DFT results

Formula, Space group, Functional, Remark, Result
β-MoSi2, P6222, PBEsol+DMFT, -, largest lasting moment of a d shell in the paramagnet 0.062 μB; largest instantaneous moment of a d shell 1.677 μB
MgRu2Al3, P4/mmm, SG4, doubtful: it includes the strain energy of another functional's geometry, formation energy -0.48 eV/atom